DFT results

At the DFT (r2SCAN) level, AgPd3O6 (Cmmm) shows a reflectivity (450 nm) of 44 %, a reflectivity (550 nm) of 45 %, a reflectivity (633 nm) of 45 % and a reflectivity (650 nm) of 48 %.